## SrIn3Sn2 (space group Cmmm)
DFT (r2SCAN) results
total spin moment: 0.00 μB per formula unit

## α-NiMoO4 (space group C2/m)
DFT (r2SCAN) results
magnetic moment: 0.00 μB/formula unit

## Mn₄ZnGaN₂ (space group P6̄m2, hexagonal)
r²SCAN+rVV10 results
remark: other calculations of this phase find no net moment
net magnetic moment per f.u.: 11.05 μB

## Fe3SnSi (space group P4/nmm)
DFT (r2SCAN) results
remark: the magnetic order is undecided
magnetic moment per formula unit: 6.14 μB

## CaPb₂F₆ (space group P6̄2m, hexagonal)
hybrid DFT (HSE06) results
magnetic moment: 0.00 μB per formula unit

## orthorhombic BiCrO₃
r²SCAN+U results
total magnetization: 0.00 μB per formula unit

## CrCo₈ (space group I4/mmm, tetragonal)
optB88-vdW results
remark: doubtful; another spin order may be lower
magnetic moment per formula unit: 8.16 μB

## Fe₄Rh₅Au (space group P4/mmm, tetragonal)
DFT (r2SCAN) results
total magnetic moment per formula unit: 18.51 μB

## Ac₃Os (space group R3̄, rhombohedral)
DFT (r2SCAN) results
remark: the magnetic order is undecided
magnetic moment: 0.29 μB/formula unit

## Sn₄SI₆ (space group C2/m, monoclinic)
r²SCAN+rVV10 results
total spin moment per formula unit: 0.00 μB

## ZrNi₄Ir (space group F4̄3m, cubic)
DFT (r2SCAN) results
total magnetic moment: 1.66 μB per formula unit

## ThSiTe (space group Imm2, orthorhombic)
r²SCAN+rVV10 results
total magnetic moment: 0.00 μB/formula unit

## SrCoCuGe₂ (space group I4̄m2, tetragonal)
DFT (r2SCAN) results
remark: other calculations of this phase find no net moment
total magnetic moment: 1.69 μB per formula unit

## NaAlSiS₄ (space group I4̄, tetragonal)
DFT (PBE) results
total magnetic moment: 0.00 μB/formula unit

## SrFeCo₄O₇ (space group Cmc2₁, orthorhombic)
DFT (r2SCAN) results
remark: another spin order may be lower
magnetic moment: 4.0 μB per formula unit

## RbUAuSe₃ (space group Cmcm, orthorhombic)
DFT (LDA) results
net magnetic moment per f.u.: 2.00 μB